GGA-PBEsol gives FeH2Ti2 (I4/mmm) a lowest optical phonon frequency at Γ (imaginary shown as negative) of 191.7 cm⁻¹.

GGA-PBEsol predicts that HfN2OTi (I4mm) (-1.6% biaxial strain parallel to (110)) has a lowest optical phonon frequency at Γ (imaginary shown as negative) of 162.7 cm⁻¹.